Task: estimate the r2SCAN+rVV10 result for SnTlPS₄(110) surface (Pna2₁) (terminated by Tl over S).
Answer: shift of the outer Tl atoms toward the vacuum, relative to the slab midplane -0.17 Å

Q: What does DFT (r2SCAN) give for Ir₂Sm₃Si₂(100) surface (Cmcm) (terminated by Ir2Sm3Si2 over Ir2Sm3Si2)?
A: The shift of the outer Sm atoms toward the vacuum, relative to the slab midplane is 0.14 Å and the shift of the outer Si atoms toward the vacuum, relative to the slab midplane is -0.04 Å.

Task: estimate the r2SCAN+U result for the (010) surface of Cr2SnTeO8 (Cmmm) (ending in 2 O over Cr2SnTeO4).
Answer: shift of the outer O atoms toward the vacuum, relative to the slab midplane 0.03 Å

Task: estimate the DFT (r2SCAN) result for the (010) surface of NH4BePO4 (Pna21) (ending in H over O, H and N).
Answer: shift of the outer H atoms toward the vacuum, relative to the slab midplane 0.22 Å

Q: What does DFT (r2SCAN) give for AlAuPt₂(100) surface (P4/mmm) (terminated by a half-occupied layer of Pt over AuAl)?
A: The shift of the outer Pt atoms toward the vacuum, relative to the slab midplane is -0.29 Å.

Task: estimate the DFT (r2SCAN) result for the (001) surface of VRh (P4/mmm) (ending in half a plane of Rh over V).
Answer: shift of the outer Rh atoms toward the vacuum, relative to the slab midplane -0.18 Å

Task: estimate the DFT (r2SCAN) result for Rh₂NiSe₄(001) surface (C2/m) (terminated by a half-occupied layer of Se over a half-occupied layer of Ni, a half-occupied layer of Se and Rh).
Answer: shift of the outer Se atoms toward the vacuum, relative to the slab midplane -0.02 Å

Q: What does DFT (r2SCAN) give for pseudobrookite TiGa₂O₅(001) surface (terminated by Ga over O)?
A: The shift of the outer Ga atoms toward the vacuum, relative to the slab midplane is -0.42 Å.